First-principles data

Compound  Space group  Case  Theory  Result
Ca-Cu-Ga compound Ca₂CuGa  P2₁/m, no. 11  -  r²SCAN  L* value 82; a* (CIELAB colour) 3; CIELAB b* 5; chroma in the CIE L*a*b* colour space 6
V2O3(SeO4)2  C2/c  interstitial Li  r2SCAN with HSE06 band edges  (+1/0) donor level above the valence band 2.90 eV; (+1/0) donor level below the conduction band 0.83 eV
Sr-Pt-Au compound Sr₃Pt₂Au  Cmmm, no. 65  -  r²SCAN  shear modulus μ 24.5 GPa; modulus of elasticity in tension 64.0 GPa; Poisson's ratio σ 0.30; density ρ 9.23 g/cm^3; bulk modulus B 54.4 GPa; elastic anisotropy (universal index) 0.02
ordered Ba₁.₅Sr₁.₅Ag₂  Amm2, no. 38  -  r²SCAN  spectral extent of optical hyperbolicity 0.00 eV; mean imaginary part of the interband dielectric function from 800 to 2500 nm 35